Computed values

formula  symmetry  method  spin contribution to the magnetization [T]
Fe2Co4GaSi  R-3m  r2SCAN+SOC  1.44